Computed values

## cubic AlSb
PBE results
unit-cell volume: 240.9 Å³
number of formula units Z: 4

## Ba3Al2Sb4 [C2/m]
r²SCAN+rVV10 results
cell volume: 626.0 Å³
number of formula units Z: 2

## Sr2Zn4AlSn3 [P-4m2]
PBEsol results
volume of the unit cell (10 atoms): 225.5 Å³
volume per atom: 22.55 Å³

## wurtzite ZnO [P63mc]
PBE results
unit-cell volume: 49.49 Å³
number of atoms in the cell: 4

## IrCo5Ni [Cmcm]
MACE-MPA-0 (machine-learned potential) results
cell volume V (28 atoms): 322.6 Å³
volume per atom: 11.52 Å³

## Rh14Pt11Sn3 [C2/m]
r²SCAN results
unit cell volume (Z = 2): 838.3 Å³

## TaV2O6 [P42/mnm]
r²SCAN results
conventional cell volume (Z = 2): 189.5 Å³

## AgPtBr2F4 [C2/m]
r²SCAN results
cell volume (Z = 2): 285.6 Å³